DFT results

| Formula | Symmetry | lab value | Functional | Result |
|---|---|---|---|---|
| trigonal KPrCr2O8 | P-3m1, #164 | - | r2SCAN shifted to the HSE06 gap | refractive index n (λ → ∞) 1.89; optical dielectric constant 3.56; refractive index at a wavelength of 589 nm 1.96; long-wavelength birefringence 0.046; birefringence at a wavelength of 589 nm 0.042; Abbe coefficient 16 |
| triclinic Dy2Co(SO4)2(TeO3)2 | P-1, #2 | - | r2SCAN+U shifted to the HSE06 gap | refractive index n (λ → ∞) 1.82; optical dielectric constant 3.30; refractive index at a wavelength of 589 nm 1.84; long-wavelength birefringence 0.084; birefringence at a wavelength of 589 nm 0.092; Abbe coefficient 44 |
| monoclinic K2CuSi4O10 | P21/m, #11 | - | r2SCAN shifted to the HSE06 gap | refractive index n (λ → ∞) 1.53; optical dielectric constant 2.35; refractive index at a wavelength of 589 nm 1.54; long-wavelength birefringence 0.040; birefringence at a wavelength of 589 nm 0.044; Abbe coefficient 70 |
| trigonal MnPdPtO6 | P-31c, #163 | - | r2SCAN shifted to the HSE06 gap | refractive index n (λ → ∞) 3.56; optical dielectric constant 12.7; refractive index at a wavelength of 589 nm 3.62; long-wavelength birefringence 0.101; birefringence at a wavelength of 589 nm 0.465; energy at which direct absorption first reaches 1 per micrometre 1.38 eV |
| cubic rubidium hexafluorogermanate | - | Rb2GeF6 (phase not stated): refractive index = 1.3961 (at 589 nm, middle principal value) | r2SCAN shifted to the HSE06 gap | refractive index n (λ → ∞) 1.41; optical dielectric constant 1.98; refractive index at a wavelength of 589 nm 1.41; Abbe coefficient 110; energy at which direct absorption first reaches 1 per micrometre 9.27 eV; computed E_onset − Eg 0.50 eV |
| rhombohedral InUCl6 | R-3, #148 | - | r2SCAN+U shifted to the HSE06 gap | refractive index n (λ → ∞) 1.98; optical dielectric constant 3.93; refractive index at a wavelength of 589 nm 2.23; long-wavelength birefringence 0.028; birefringence at a wavelength of 589 nm 0.083; energy at which direct absorption first reaches 1 per micrometre 2.42 eV |
| Na3AlSb2 | Ibam | - | r2SCAN+rVV10 shifted to the HSE06 gap | refractive index n (λ → ∞) 2.94; optical dielectric constant 8.67; refractive index at a wavelength of 589 nm 3.88; long-wavelength birefringence 0.227; birefringence at a wavelength of 589 nm 0.439; energy at which direct absorption first reaches 1 per micrometre 1.65 eV |
| tetragonal Sr2GaO3Br | P4/nmm, #129 | - | r2SCAN+rVV10 shifted to the HSE06 gap | refractive index n (λ → ∞) 1.89; optical dielectric constant 3.56; refractive index at a wavelength of 589 nm 1.92; long-wavelength birefringence 0.006; birefringence at a wavelength of 589 nm 0.006; Abbe coefficient 38 |
| monoclinic C22H18Br4O4 | C2/m, #12 | - | r2SCAN+rVV10 shifted to the HSE06 gap | refractive index n (λ → ∞) 2.56; optical dielectric constant 6.53; long-wavelength birefringence 1.141; birefringence at a wavelength of 589 nm 2.720; energy at which direct absorption first reaches 1 per micrometre 0.73 eV |
| monoclinic Ca3Pa2MgP6 | C2/m, #12 | - | r2SCAN shifted to the HSE06 gap | refractive index n (λ → ∞) 3.33; optical dielectric constant 11.1; refractive index at a wavelength of 589 nm 4.37; long-wavelength birefringence 0.258; birefringence at a wavelength of 589 nm 0.702; energy at which direct absorption first reaches 1 per micrometre 1.66 eV |
| monoclinic Li3LaI6 | C2, #5 | - | r2SCAN+rVV10 shifted to the HSE06 gap | refractive index n (λ → ∞) 2.03; optical dielectric constant 4.12; refractive index at a wavelength of 589 nm 2.10; long-wavelength birefringence 0.022; birefringence at a wavelength of 589 nm 0.026; Abbe coefficient 19 |
| cubic TiMnCoGe | F-43m, #216 | - | r2SCAN shifted to the HSE06 gap | refractive index n (λ → ∞) 4.67; optical dielectric constant 21.8; refractive index at a wavelength of 589 nm 6.09; energy at which direct absorption first reaches 1 per micrometre 1.50 eV; computed E_onset − Eg 0.29 eV; energy at which direct absorption first reaches 10 per micrometre 1.94 eV |
| monoclinic KLiCuF6 | C2/m, #12 | - | r2SCAN shifted to the HSE06 gap | refractive index n (λ → ∞) 2.66; optical dielectric constant 7.07; refractive index at a wavelength of 589 nm 1.44; long-wavelength birefringence 1.176; birefringence at a wavelength of 589 nm 1.625; energy at which direct absorption first reaches 1 per micrometre 1.06 eV |
| trigonal HgVSbCl6 | P312, #149 | - | r2SCAN+U+rVV10 shifted to the HSE06 gap | refractive index n (λ → ∞) 2.05; optical dielectric constant 4.21; refractive index at a wavelength of 589 nm 1.82; long-wavelength birefringence 0.099; birefringence at a wavelength of 589 nm 0.013; energy at which direct absorption first reaches 1 per micrometre 1.47 eV |
| monoclinic Sb3O4F | Cc, #9 | - | r2SCAN+rVV10 shifted to the HSE06 gap | refractive index n (λ → ∞) 2.08; optical dielectric constant 4.32; refractive index at a wavelength of 589 nm 2.16; long-wavelength birefringence 0.119; birefringence at a wavelength of 589 nm 0.143; Abbe coefficient 19 |
| monoclinic C7H6FNO | P21/c, #14 | - | r2SCAN+rVV10 shifted to the HSE06 gap | refractive index n (λ → ∞) 1.74; optical dielectric constant 3.01; refractive index at a wavelength of 589 nm 1.78; long-wavelength birefringence 0.293; birefringence at a wavelength of 589 nm 0.324; Abbe coefficient 23 |